| formula | space group | case | method | remark | mean atomic volume [Å³ per atom] |
|---|---|---|---|---|---|
| LiPbNp2O8 | C2/m, no. 12 | - | DFT-r2SCAN | - | 14.9 |
| Au3Ag | Fmmm, no. 69 | - | DFT-PBEsol | doubtful: it relaxed to a cell whose proportions differ from the given one's by over 8% | 16.9 |
| KZnGa3P4 | P3m1 | - | DFT-PBEsol | - | 21.1 |
| ordered Hg0.75Zn0.25S | R3m, no. 160 | - | vdW-DF-cx | - | 24.2 |
| Cd2HgZnS4 | Pm | - | DFT-r2SCAN | - | 24.0 |
| Ta4MoTe10 | R3m, no. 160 | - | r2SCAN+rVV10 | - | 26.9 |
| Ge2SnSiO8 | Pmmm | -2% uniaxial strain along [001] | rigid-ion Morse (force field) | - | 9.6 |
| Nd8CoGa3 | P63mc | - | DFT-r2SCAN | - | 27.7 |
| MgCu2SnSe3Te | Cm | - | DFT-PBEsol | - | 24.9 |
| AuAlSe2 | R-3m, no. 166 | - | DFT-HSE06 | - | 22.9 |
| CeOI2 | R3m, no. 160 | - | rev-vdW-DF2 | - | 27.2 |
| LiWO3 | R3c, no. 161 | - | DFT-r2SCAN | - | 10.4 |
| Cs3NbSe2Te2 | Fmm2, no. 42 | - | DFT-r2SCAN | - | 45.7 |
| LiLaRu2O6 | P4/mmm, no. 123 | - | DFT-PBEsol | - | 11.7 |
| CoNiIn12 | I4/mmm, no. 139 | +1.5% biaxial strain in the (110) plane | PET-OMat-S (machine-learned potential) | - | 24.5 |
| NaLaSn2O6 | R3 | - | DFT-HSE06 | - | 12.8 |